## SnPb3MgTe5 (space group R3m)
MACE-MPA-0 (machine-learned potential) results
volume of the unit cell (hexagonal axes, 30 atoms): 994.0 Å³

## NiPdB (space group Pmn21)
PBEsol results
volume of the unit cell (6 atoms): 65.97 Å³
volume per atom: 11.00 Å³

## Al2GaInLa (space group Cmcm)
PBEsol results
volume of the unit cell (20 atoms): 435.4 Å³

## SnCoBaS4 (space group I-4)
PBE results
volume of the unit cell (Z = 2): 392.6 Å³

## InNi2PdSb (space group P3m1)
PBEsol results
volume of the unit cell: 80.45 Å³
number of atoms in the cell: 5
volume per atom: 16.09 Å³

## NiSrGe (space group Pnma)
r2SCAN results
volume of the unit cell: 270.2 Å³
number of formula units Z: 4
volume per atom: 22.52 Å³

## SnPtLa (space group Imm2)
r2SCAN results
volume of the unit cell (Z = 4): 295.1 Å³
volume per atom: 24.59 Å³

## RuWTiC (space group P-6m2)
WC results
volume of the unit cell (Z = 2): 100.4 Å³
volume per atom: 12.55 Å³

## InTaHf2C (space group P4/mmm)
PET-OMat-S (machine-learned potential) results
volume of the unit cell (Z = 1): 89.01 Å³

## GaBaGeH (space group P3m1)
LDA results
volume of the unit cell: 80.01 Å³
number of atoms in the cell: 4

## Al2NiFe (space group P4/mmm)
MS0 results
volume of the unit cell: 46.28 Å³
number of formula units Z: 1

## V9Mn2K2O17 (space group P1)
r2SCAN+U results
volume of the unit cell (30 atoms): 368.4 Å³
volume per atom: 12.28 Å³